DFT results

Sc2ZrAs2Se2 in P21/m was studied in r²SCAN+rVV10, where its crystal density equals 5.11 g/cm³, its signed distance to the hull of all other phases (positive above) equals 59 meV atom⁻¹, its crystal binding energy relative to isolated atoms equals 5.30 eV/atom and its density of states at the Fermi energy equals 0.10 per eV per atom.
Within r²SCAN, RbI2 in P-1 is found to have a m_e* of 0.27 m₀.
CuTe in F-43m was studied in anisotropic Eliashberg theory in PBEsol, where its anisotropic Eliashberg T_c equals 1.1 K.
Within PBEsol, Mg2ZnO3 in P-3m1 ((0001)-plane biaxial strain: +2%) (remark: without LO-TO splitting) is found to have an ω_max(Γ) of 617 1/cm.
Within ΔSCF with r²SCAN, the C_B(0,1) C_B(1,2) C_N(0,1) C_N(1,2) O_N(-1,1) Be_B(-1,1) defect complex in hBN under (+1, 0)% strain is found to have a triplet energy relative to the ground state of 2.61 eV.
Within PBE, CoNiGeSi in P21/m ((010)-plane biaxial strain: +2%) is found to have a DOS within ~0.2 eV of E_F of 0.375 states/eV per atom.
AlB3N4 in P-4m2 ((100)-plane biaxial strain: -0.75%) was studied in PBEsol, where its longitudinal wave velocity of the polycrystalline aggregate equals 13.85 km s⁻¹, its shear sound speed (polycrystalline) equals 8.484 km s⁻¹ and its Debye temperature Θ_D from the average sound velocity equals 1471 K.
marcasite-type NaO2 was studied in r²SCAN+rVV10, where its B_0 equals 38 GPa.
Within r²SCAN, LiSrAs in P4/nmm is found to have an elastic shear modulus of 31 GPa and an E-modulus of 75 GPa.
Within r²SCAN, WReNi2Ir2 in P21/m is found to have a crystal density of 18.15 g/cm³, a crystal binding energy relative to isolated atoms of 6.68 eV/atom and a density of states at the Fermi energy of 0.623 per eV per atom.
WC-type TaAs was studied in PBE (remark: doubtful), where its in-plane Drude plasma frequency equals 1.574 eV.
VW2Os in P42/mmc was studied in r²SCAN, where its crystal density equals 16.89 g/cm³, its signed distance to the hull of all other phases (positive above) equals 54 meV atom⁻¹, its crystal binding energy relative to isolated atoms equals 7.29 eV/atom and its density of states at the Fermi energy equals 0.87 per eV per atom.
TaWRh3Cu in R3m was studied in PBE, where its computed bandgap equals 0.00 eV.
ordered In0.5Ga0.5Te in Cm was studied in r²SCAN, where its V/N equals 34.6 Å³/atom.
Within r²SCAN, HfTaC2 in P-6m2 is found to have a V/N of 13.8 Å³/atom.
12R-Cs2NaCrF6 was studied in r²SCAN, where its crystal density equals 4.46 g/cm³, its signed distance to the hull of all other phases (positive above) equals -42 meV atom⁻¹ and its crystal binding energy relative to isolated atoms equals 4.28 eV/atom.
CaInTe2 in I41/amd was studied in r²SCAN+rVV10, where its crystal density equals 5.44 g/cm³, its signed distance to the hull of all other phases (positive above) equals 79 meV atom⁻¹, its crystal binding energy relative to isolated atoms equals 3.57 eV/atom and its density of states at the Fermi energy equals 0.23 per eV per atom.
K2P4S7 in C2/c was studied in PBEsol, where its computed bandgap equals 1.59 eV.
Within r²SCAN, Ce2Ru5Si4 in Fmmm is found to have a net spin moment of 0.16 μ_B/atom.
AgCuAl in P3m1 was studied in PBEsol, where its V/N equals 14.5 Å³/atom.
KLu2AgS4 in R3m was studied in r²SCAN, where its net spin moment equals 0.00 μ_B/atom.
Within LDA, a 2D slab of MoS2 (parallel bilayer, S-on-S stacking) is found to have a binding energy per unit area between the two layers of 0.177 J/m^2.
Pt5In6 in P4/mmm was studied in PBE, where its crystal density equals 12.90 g/cm³, its signed distance to the hull of all other phases (positive above) equals 110 meV atom⁻¹, its crystal binding energy relative to isolated atoms equals 4.16 eV/atom and its density of states at the Fermi energy equals 0.38 per eV per atom.
Within r²SCAN, ScSbO4 in Cmmm is found to have a V/N of 11.9 Å³/atom.